DFT results

[HSE06 hybrid DFT] Cd₀.₆₂₅Zn₀.₃₇₅GeAs₂ (space group #122), random solid solution: theoretical gap bowing = 0.18 eV
[SCAN+rVV10] Co₉Se₈ (space group #139), point defect Coᵢ[0], 34-atom cell, Co-rich (remark: doubtful: it includes the strain energy of another functional's geometry): defect formation energy = 0.94 eV
[DFT (PBEsol)] Ba2Ag4CuGe3 (space group P-4m2), +1.5% biaxial strain in the (001) plane, other dimensions held: energy relative to the unstrained cell = 4.346 meV/atom, mean in-plane stress, positive in tension = 2.064 GPa
[r2SCAN meta-GGA] Pt₁₂Cu₃Ga (space group #123): resistivity times mean free path along worst axis = 10.4 ×10⁻¹⁶ Ω m²
[r2SCAN meta-GGA] La2Pd2In (space group P4/mbm), neutral La vacancy, 30-atom cell, from the pure elements: defect formation energy = 3.52 eV
[r2SCAN+rVV10] C14H8Cu2N6O (space group C2/c), neutral N vacancy, site 8f at 0.13 0.18 0.13, N-rich: unrelaxed formation energy = 5.09 eV, change of net moment = 1 μB
[r2SCAN+U] Rb₃PuO₄(OH)₂·H₂O (space group #14): sizes of spin moments (with spin-orbit coupling, Pu) = 0.94 μB, net spin moment (with spin-orbit coupling) = 0.96 μB per formula unit
[r2SCAN+rVV10] ScZrNi₂Sn₂ (space group #160): elongation of the equilibrium shape = 1, flatness of the equilibrium shape = 1.05, mean surface energy of the equilibrium shape = 1.85 J/m², formation energy of a 5 nm particle = -0.433 eV per atom, sphericity of the equilibrium shape = 0.96
[r2SCAN+rVV10] Co₂Ir (space group #63), (130)-oriented surface, no spin: work function = 5.28 eV
[r2SCAN meta-GGA] Sc2GaV2O8 (space group C2/m): density = 4.59 g/cm³, cohesive energy = 6.30 eV/atom
[r2SCAN meta-GGA] Sc₃Ir₂Sn (space group #123): bulk modulus = 116 GPa
[HSE06 hybrid DFT] Al in place of Si at the interface of Mo(110) on 4H-SiC(0001), 1.22×10¹⁴ per cm² (remark: the cell has a built-in field; a lone dopant may differ; an idealized interface; the same calculation in r2SCAN failed its lab check on Si and Ge): electron barrier = 2.44 eV, hole barrier = 0.70 eV
[r2SCAN+rVV10] HgCd2Te2Se (space group Cmc21), at 300 K: frequency below which heat is carried in 100 nm grains (50%) = 31 cm-1, frequency below which heat is carried in 100 nm grains (90%) = 80 cm-1
[r2SCAN+rVV10] Fm-3m Au(111) on Fm-3m Ba2MgWO6(111): shortest distance across = 2.75 Å, interface dipole = 1.84 eV
[r2SCAN+rVV10] R-3c Al2O3(11-23) on F-43m BN(100): work of separation = 3.17 J/m², shortest distance across = 1.46 Å, interface dipole = -1.95 eV
[PET-OMAD-S (machine-learned potential)] ZrTaMoSi6 (space group P2): lowest optical phonon at the zone centre (negative if imaginary) = 125.9 cm⁻¹
[r2SCAN+rVV10] K₂LiGeCl₅ (space group #36): hole mass (along c) = 1.4 m_e, hole mass (along a) = 1.8 m_e
[HSE06 hybrid DFT] Ca2Ge7O16 (space group P-4b2), N on O's site, site 8i at 0.07 0.86 0.34: zero phonon line (hole capture at charge -1) = 2.61 eV, relaxation energy (hole capture at charge -1) = 1.26 eV, mean phonon energy (hole capture at charge -1) = 65 meV, lower bound on the Huang Rhys factor (hole capture at charge -1) = 19.4, classical barrier to nonradiative capture (hole capture at charge -1) = 0.36 eV, emission peak if radiative (hole capture at charge -1) = 1.35 eV
[r2SCAN meta-GGA] Hf₃Co₂Cu (space group #123): bulk modulus = 145 GPa
[r2SCAN meta-GGA] PdCu₂Ag (space group #123): mean interband ε2 from 800 to 2500 nm = 17
[r2SCAN + SOC] K₂ZnSb(SH)S₃ (space group #2), electron transport: Seebeck coefficient at 900 K (doping 1e+18 per cm³) = -730 μV/K, Seebeck coefficient at 900 K (doping 1e+19 per cm³) = -532 μV/K, Seebeck coefficient at 900 K (doping 1e+20 per cm³) = -335 μV/K, Seebeck coefficient at 900 K (doping 1e+21 per cm³) = -148 μV/K
[r2SCAN+U] ScMo2O6 (space group P21): net moment = 0.00 μB/atom
[r2SCAN meta-GGA] Sr₂Zn₃In₆ (space group #189): colour CIELAB (L*) = 84, colour CIELAB (a*) = -1, colour CIELAB (b*) = -3, colour CIELAB (C*) = 3
[LAK] Sn₂AsPS₆ (space group #146) (remark: doubtful: it includes the strain energy of another functional's geometry): energy of formation = -0.29 eV/atom